{"formula": "Y3UO7", "sg": "#63", "xc": "r2SCAN+U", "density of states effective mass for electrons [m_e]": 3.8, "300 K effective density of conduction-band states NC [cm^-3]": 1.8e+20, "energy difference from the first conduction band to the next with the same spin [eV]": 0.01, "energy offset to the CBM of the other spin channel [eV]": 0.07, "effective mass of holes [m_e]": 16, "valence-band density-of-states effective mass [m_e]": 10}
{"formula": "Pt5In2S6", "sg": "#14", "xc": "r²SCAN", "density of states effective mass for electrons [m_e]": 2.0, "300 K effective density of conduction-band states NC [cm^-3]": 7.3e+19, "E_CB2 − E_CB1 [eV]": 0.00, "effective mass of holes [m_e]": 0.23, "valence-band density-of-states effective mass [m_e]": 0.25, "Nv at 300 K [cm^-3]": 3.2e+18}